DFT (r2SCAN) gives RuIr$_{2}$Ga$_{3}$ in Cmmm an elastic stiffness constant C$_{11}$ of 377 GPa, an elastic stiffness constant C$_{12}$ of 185 GPa, an elastic stiffness constant C$_{13}$ of 167 GPa, an elastic stiffness constant C$_{22}$ of 376 GPa, an elastic stiffness constant C$_{23}$ of 166 GPa and an elastic stiffness constant C$_{33}$ of 395 GPa.
DFT (r2SCAN) predicts that Rh$_{2}$Al$_{9}$ in P2$_{1}$/c has an elastic stiffness constant C$_{46}$ of 0.1 GPa.
DFT (r2SCAN) predicts that Ca$_{2}$Rh$_{3}$As$_{2}$ in C2/m has an elastic stiffness constant C$_{11}$ of 123 GPa, an elastic stiffness constant C$_{12}$ of 58.2 GPa, an elastic stiffness constant C$_{13}$ of 35.4 GPa, an elastic stiffness constant C$_{22}$ of 109 GPa, an elastic stiffness constant C$_{23}$ of 67.1 GPa and an elastic stiffness constant C$_{33}$ of 161 GPa.
DFT (r2SCAN) predicts that Ca$_{2}$MgP$_{2}$ in Cmc2$_{1}$ has an elastic stiffness constant C$_{11}$ of 123 GPa, an elastic stiffness constant C$_{12}$ of 32.9 GPa, an elastic stiffness constant C$_{13}$ of 31.4 GPa, an elastic stiffness constant C$_{22}$ of 94.8 GPa, an elastic stiffness constant C$_{23}$ of 35.2 GPa and an elastic stiffness constant C$_{33}$ of 70.3 GPa.
r2SCAN+rVV10 gives Hg$_{2}$SO$_{4}$ in P2/c an elastic stiffness constant C$_{44}$ of 29.2 GPa, an elastic stiffness constant C$_{55}$ of 15.2 GPa, an elastic stiffness constant C$_{66}$ of 10.5 GPa, an elastic stiffness constant C$_{15}$ of -16.5 GPa, an elastic stiffness constant C$_{25}$ of -1.3 GPa and an elastic stiffness constant C$_{35}$ of -1.7 GPa.
DFT (r2SCAN) gives Mn$_{2}$Pd$_{3}$Cu in Pmmm an elastic stiffness constant C$_{44}$ of 95.4 GPa, an elastic stiffness constant C$_{55}$ of 58.6 GPa and an elastic stiffness constant C$_{66}$ of 98.6 GPa.
r2SCAN+rVV10 gives ZnInSbF6 in P3 an elastic stiffness constant C$_{15}$ of -4.0 GPa.
DFT (r2SCAN) predicts that ZrIrAl in Pnma has an elastic stiffness constant C$_{44}$ of 79.5 GPa, an elastic stiffness constant C$_{55}$ of 9.7 GPa and an elastic stiffness constant C$_{66}$ of 56.4 GPa.
r2SCAN+U predicts that CaPd3V4O12 in R-3 has an elastic stiffness constant C$_{15}$ of -3.0 GPa.
r2SCAN+rVV10 predicts that C$_{8}$H$_{8}$Cl$_{2}$CoN$_{2}$S$_{2}$ in C2/c has an elastic stiffness constant C$_{11}$ of 56.7 GPa, an elastic stiffness constant C$_{12}$ of 11.0 GPa, an elastic stiffness constant C$_{13}$ of 32.1 GPa, an elastic stiffness constant C$_{22}$ of 24.0 GPa, an elastic stiffness constant C$_{23}$ of 13.2 GPa and an elastic stiffness constant C$_{33}$ of 32.3 GPa.
DFT (r2SCAN) gives Zr$_{3}$TiC$_{2}$Se$_{2}$ in P3m1 an elastic stiffness constant C$_{11}$ of 290 GPa, an elastic stiffness constant C$_{12}$ of 86.2 GPa, an elastic stiffness constant C$_{13}$ of 95.3 GPa, an elastic stiffness constant C$_{33}$ of 313 GPa, an elastic stiffness constant C$_{44}$ of 129 GPa and an elastic stiffness constant C$_{14}$ of 5.2 GPa.
r2SCAN+U gives CuFeO(PO$_{4}$) in Pnma an elastic stiffness constant C$_{11}$ of 162 GPa, an elastic stiffness constant C$_{12}$ of 114 GPa, an elastic stiffness constant C$_{13}$ of 118 GPa, an elastic stiffness constant C$_{22}$ of 285 GPa, an elastic stiffness constant C$_{23}$ of 133 GPa and an elastic stiffness constant C$_{33}$ of 250 GPa.
DFT (r2SCAN) predicts that Ba$_{2}$Ag$_{2}$In in Immm has an elastic stiffness constant C$_{44}$ of 14.5 GPa, an elastic stiffness constant C$_{55}$ of 14.9 GPa and an elastic stiffness constant C$_{66}$ of 18.9 GPa.
DFT (r2SCAN) gives ScFe$_{4}$Ru in F$\bar{4}$3m an elastic stiffness constant C$_{11}$ of 287 GPa, an elastic stiffness constant C$_{12}$ of 118 GPa and an elastic stiffness constant C$_{44}$ of 91.4 GPa.
DFT (r2SCAN) gives La3Ni4Sn2 in C2/m an elastic stiffness constant C$_{44}$ of 35.8 GPa, an elastic stiffness constant C$_{55}$ of 30.9 GPa, an elastic stiffness constant C$_{66}$ of 23.0 GPa, an elastic stiffness constant C$_{15}$ of -13.3 GPa, an elastic stiffness constant C$_{25}$ of -1.3 GPa and an elastic stiffness constant C$_{35}$ of 11.7 GPa.
DFT (r2SCAN) predicts that La$_{2}$AgS$_{4}$ in P2$_{1}$/c has an elastic stiffness constant C$_{46}$ of -7.1 GPa.